{"formula": "NiAs-type CrSe (10-10) surface", "sg": "P6_3/mmc", "case": "Se-terminated, with 2 Cr beneath", "xc": "r2SCAN", "magnetization integrated within the sphere around each topmost Cr atom [Bohr magnetons]": 3.67}
{"formula": "NiPtF2", "sg": "R-3m", "case": "(01-111) surface, ending in half a plane of Pt over F", "xc": "r²SCAN+rVV10", "magnetization integrated within the sphere around each topmost Pt atom [Bohr magnetons]": 0.37, "magnetization integrated within the sphere around each topmost Ni atom [Bohr magnetons]": 1.65}
{"formula": "Zr3TiBi2 intermetallic", "sg": "Immm", "case": "(101) surface plane, terminated by half a plane of Ti, with Zr beneath", "xc": "r2SCAN", "magnetization integrated within the sphere around each topmost Ti atom [Bohr magnetons]": 1.25}
{"formula": "MgV2O4", "sg": "I41/a", "case": "(110) surface, ending in half a plane of Mg over V2O4, pattern: 2 of 2 that end so", "xc": "r²SCAN+U", "magnetization integrated within the sphere around each topmost V atom [Bohr magnetons]": 1.45}
{"formula": "chromium gallium nitride (Cr3GaN)", "sg": "P-4m2", "case": "(110) surface plane, terminated by half a plane of Cr, with CrGaN beneath", "xc": "r2SCAN", "magnetization integrated within the sphere around each topmost Cr atom [Bohr magnetons]": 2.82}
{"formula": "β-Mn2O7V2 (010) surface", "sg": "C2/m", "case": "Mn-terminated, with 2 O beneath", "xc": "r²SCAN+U", "magnetization integrated within the sphere around each topmost Mn atom [Bohr magnetons]": 3.97}
{"formula": "magnesium nickel oxide (MgNiO2)", "sg": "I4_1/amd", "case": "(101) surface plane, NiO-terminated, with MgO beneath", "xc": "r²SCAN+U", "magnetization integrated within the sphere around each topmost Ni atom [Bohr magnetons]": 1.59}
{"formula": "C2H4CuN8O2", "sg": "P-1", "case": "(10-1) surface, ending in H over N", "xc": "r²SCAN+rVV10", "magnetization integrated within the sphere around each topmost Cu atom [Bohr magnetons]": 0.71}
{"formula": "potassium titanium selenide (KTi5Se8)", "sg": "C2/m", "case": "(100) surface plane, Se-terminated, with Ti beneath", "xc": "r2SCAN", "magnetization integrated within the sphere around each topmost Ti atom [Bohr magnetons]": 0.21}
{"formula": "AsMnS (010) surface", "sg": "Pmn2_1", "case": "S-terminated, with Mn beneath", "xc": "r2SCAN", "magnetization integrated within the sphere around each topmost Mn atom [Bohr magnetons]": 3.37}
{"formula": "iridium fluoride (IrF5)", "sg": "C2/c", "case": "(510) surface plane, F-terminated, with half a plane of F, half a plane of F, F, 2 Ir and 4 F beneath", "xc": "r²SCAN+rVV10", "magnetization integrated within the sphere around each topmost Ir atom [Bohr magnetons]": 0.83}
{"formula": "strontium manganese oxide (Sr2Mn2O5)", "sg": "Pbam", "case": "(110) surface plane, MnO-terminated, with Sr beneath", "xc": "r²SCAN+U", "magnetization integrated within the sphere around each topmost Mn atom [Bohr magnetons]": 3.18}